PBEsol+DMFT gives ordered Hf0.5Zr0.25Ti0.25N in No. 25 an electronic heat capacity coefficient γ of 1.808 mJ/(mol K²).
r2SCAN predicts that Ca1 Cu1 Y2 in No. 123 has an energy above hull of 81 meV/atom, a cohesive energy of 3.60 eV/atom, a states at Fermi level of 0.87 per eV per atom, an unenhanced Sommerfeld coefficient of 8.20 mJ/(mol K²) and a density of 4.01 g/cm³.
r²SCAN, quasi-harmonic to first order, at constant pressure, with the electrons' part, if any predicts that BaLaAlO4 in P212121 has a heat capacity at constant pressure at 300 K by r2SCAN of 141.4 J/(mol K).
a learned potential, harmonic, at constant volume, without any electrons' part, on a structure that the potential relaxed and DFT didn't predicts that N1 Y2 in No. 166 has a harmonic heat capacity at 298 K by a learned potential of 66.3 J/(mol K).
PBEsol+DMFT predicts that Mo1 V1 in No. 221 has an electronic heat capacity coefficient γ of 3.462 mJ/(mol K²).
r2SCAN predicts that Bi1 O1 Sc2 in No. 129 has an energy above hull of 52 meV/atom, a cohesive energy of 5.30 eV/atom, a states at Fermi level of 0.46 per eV per atom, an unenhanced Sommerfeld coefficient of 4.32 mJ/(mol K²), a density of 6.97 g/cm³ and a formation energy with spin-orbit coupling of -1.986 eV/atom.
PBEsol+DMFT gives a freestanding sheet of Ge1 Ni3 Te2 in No. 194 (1L nanosheet) an electronic heat capacity coefficient γ of 9.150 mJ/(mol K²).
PBEsol+DMFT gives In1 Ni1 Pt6 in No. 123 an electronic heat capacity coefficient γ of 19.424 mJ/(mol K²).